Simulation summary

## CoNiAl2 [P4/mmm]
HSE06 hybrid DFT results
unit cell volume: 45.80 Å³
number of atoms in the cell: 4
volume per atom: 11.45 Å³

## Cu4SmP2 [P4_2/mnm]
r2SCAN meta-GGA results
unit-cell volume (14 atoms): 201.0 Å³
volume per atom: 14.36 Å³